Within r²SCAN+rVV10, ordered SrTe$_{0.5}$Se$_{0.25}$S$_{0.25}$ [P2/m, monoclinic] is found to have a shear modulus G of 27.6 GPa, a Young's modulus of 68.0 GPa, a Poisson's ratio σ of 0.23, a ρ$_{calc}$ of 4.55 g/cm3, a bulk modulus of 42.5 GPa and a universal elastic anisotropy index of 0.72. Within r²SCAN, Al$_2$TaZr$_3$C$_2$ [P3m1, trigonal] is found to have a shear modulus G of 105 GPa, a Young's modulus of 255 GPa, a Poisson's ratio σ of 0.21, a ρ$_{calc}$ of 6.71 g/cm3, a bulk modulus of 147 GPa and a universal elastic anisotropy index of 0.09. Within r²SCAN, SrMgIn3 [I-4m2] is found to have a shear modulus G of 28.0 GPa, a Young's modulus of 68.7 GPa, a Poisson's ratio σ of 0.23, a ρ$_{calc}$ of 5.43 g/cm3, a bulk modulus of 42.1 GPa and a universal elastic anisotropy index of 0.10. CeKO$_2$ [R$\bar{3}$m, rhombohedral] was studied in r²SCAN+U, where its shear modulus G equals 40.8 GPa, its Young's modulus equals 103 GPa, its Poisson's ratio σ equals 0.27, its ρ$_{calc}$ equals 4.87 g/cm3, its bulk modulus equals 70.4 GPa and its universal elastic anisotropy index equals 0.68.